Simulation summary

Calculations on amorphous C41Si39N13O7 at 2.547 g/cm³ with r²SCAN+rVV10 (remark: a learned potential made the glass) yield a Cahill-Pohl minimum thermal conductivity at 300 K of 1.5 W/(m K), a Cahill-Pohl minimum thermal conductivity at high temperature of 2.2 W/(m K), a longitudinal speed of sound of 9.44 km/s and a transverse speed of sound of 5.66 km/s.
Calculations on Fe6HfGe6 (P6/mmm) with r2SCAN yield an absorption of a small sphere in water (400 to 700 nm) of 11 μm²/μm³ and an absorption of a small sphere in water (700 to 1350 nm) of 4.4 μm²/μm³.
With r²SCAN with HSE06 band edges, we obtain for interstitial H in delafossite YCuO2 (R-3m) a transition level above valence band (+1/0) of 1.38 eV, a transition level below conduction band (+1/0) of 2.53 eV, a transition level above valence band (0/-1) of 2.29 eV and a transition level below conduction band (0/-1) of 1.63 eV.
Calculations on CdZnCuMgSe4 (I-4) (at a pressure of 2 GPa) with r2SCAN yield a volume of 24 Å³/atom.
With r²SCAN+rVV10, we obtain for NdLaCs2Se4 (P2/m) a field gradient Vzz (La) of 4.33 ×10²¹ V/m², a field gradient's asymmetry (La) of 0.07, a quadrupole coupling size (La) of 21.6 MHz and a highest NQR line (La) of 4.62 MHz.
With r²SCAN+rVV10, we obtain for CaYAsSe (R3m) a nearest neighbours (Y–As) of 2.84 Å, a nearest neighbours (Ca–As) of 2.95 Å and a nearest neighbours (Y–Se) of 2.97 Å.
With HISS, we obtain for SrCaLa2Pt8 (C2/m) a volume of 23 Å³/atom.
With HSE06, we obtain for Ga2Ni4ScY (P-6m2) a volume of 15 Å³/atom.
With r²SCAN+rVV10, we obtain for BiMnK (P4/nmm) a gap slope with pressure of 87.2 meV/GPa, a calculated gap slope with log volume of -2.21 eV, a calculated least direct gap slope with log volume of -2.26 eV, a log moment slope with log volume of 0.14 and a hydrostatic bulk modulus of 25.3 GPa.
With r2SCAN, we obtain for Nb4VNi4P4 (I4/m) a colour CIELAB (L*) of 77, a colour CIELAB (a*) of 1, a colour CIELAB (b*) of 2 and a colour CIELAB (C*) of 2.
With r2SCAN, we obtain for GaPd3 (P4/mbm) an elastic constant (C11) of 252 GPa, an elastic constant (C12) of 109 GPa, an elastic constant (C13) of 140 GPa, an elastic constant (C33) of 238 GPa, an elastic constant (C44) of 65.1 GPa and an elastic constant (C66) of 36.1 GPa.
With r2SCAN, we obtain for Zn4BeSi2O8(O2) (P21) a shear modulus of 40 GPa and a Young's modulus of 108 GPa.
With HSE06, we obtain for PtCs2F4Cl2 (I4/mmm) (+2% strain along the [001] axis, no transverse cell relaxation) a calculated band gap of 3.6 eV.
With r2SCAN, we obtain for Cr2LiNaSe4 (Imma) a nearest neighbours (Cr–Se) of 2.55 Å, a nearest neighbours (Li–Se) of 2.79 Å and a nearest neighbours (Na–Se) of 2.84 Å.
Calculations on Rh2TiAl (I4/mmm) with r2SCAN yield a bulk modulus of 215 GPa.
With r2SCAN, we obtain for the 119Sn Mössbauer spectrum of Sn2Ga2CaSr (P63/mmc) an isomer shift against CaSnO3 or SnO2 (Sn) of 1.90 mm/s, a quadrupole splitting (Sn) of 0.43 mm/s, a field gradient Vzz (Sn) of -5.23 ×10²¹ V/m² and a field gradient's asymmetry (Sn) of 0.00.
With TASK, we obtain for PdLaSb (F-43m) a hole mass (harmonic mean over directions) of 0.160 m_e.
Calculations on NbKOBr2Cl2 (C2) with r²SCAN+rVV10 yield a field gradient Vzz (Br) of 19.0 ×10²¹ V/m², a field gradient's asymmetry (Br) of 0.39, a quadrupole coupling size (Br) of 142 MHz, a highest NQR line (Br) of 72.8 MHz, a field gradient Vzz (Cl) of 8.58 ×10²¹ V/m² and a field gradient's asymmetry (Cl) of 0.34.
Calculations on AuY4Te2S (P2/m) with r²SCAN+rVV10 yield a calculated band gap of 0.0 eV.
Calculations on P2Te2S (R-3m) with rev-vdW-DF2 yield a hole mass (harmonic mean over directions) of 0.227 m_e.
With r2SCAN, we obtain for ordered Zr2Ga0.5Al0.5 (P4/mcc) a resistivity times mean free path along worst axis of 17.5 ×10⁻¹⁶ Ω m².
Calculations on Zr7O8N4 (P1) with r2SCAN yield an elastic constant (C24) of -12.2 GPa, an elastic constant (C25) of -9.4 GPa, an elastic constant (C26) of 28.1 GPa, an elastic constant (C34) of 17.3 GPa, an elastic constant (C35) of -7.6 GPa and an elastic constant (C36) of -16.5 GPa.
With HSE06, we obtain for silver hexacyanoferrate(III) (P-31m) a sizes of the largest moments within atomic spheres (Fe) of 0.90 μB.
With SCAN+rVV10, we obtain for Sr3HfRu2O9 (P-3m1) a magnetic moment of 0.3 μB/atom.